crystal & space group & case & method & remark & result \\
\hline
BaMg$_3$(CO$_3$)$_4$ & R32 & Ni substitutional on Mg & HSE06 & - & transition level above valence band (0/-1) 4.98 eV; transition level below conduction band (0/-1) 1.83 eV; transition level above valence band (-1/-2) 5.87 eV; transition level below conduction band (-1/-2) 0.94 eV; transition level above valence band (-2/-4) 6.34 eV; transition level below conduction band (-2/-4) 0.48 eV \\
Mg$_3$NiPd$_{12}$ & P4/mmm & - & r²SCAN & - & resistivity times mean free path along worst axis 11.4 ×10⁻¹⁶ Ω m²; spin polarisation of current 23 % \\
CaAgIrF$_6$ & P$\bar{3}$1c & - & r²SCAN & - & volume 15.1 Å³/atom \\
monoclinic RbTaO3 & C2/m & N on O's site, site 4i at 0.12 0 0.45 & r2SCAN with HSE06 band edges & further charges may be stable & transition level above valence band (+3/+2) 1.68 eV; transition level below conduction band (+3/+2) 3.45 eV; transition level above valence band (+2/0) 1.83 eV; transition level below conduction band (+2/0) 3.30 eV; transition level above valence band (0/-1) 1.93 eV; transition level below conduction band (0/-1) 3.20 eV \\